r2SCAN meta-GGA run on Sc4AgGaAl2 in R-3m finished: colour parameter L* = 78, redness (a*) = 1, color parameter b* = 3, metric chroma C*_ab = 3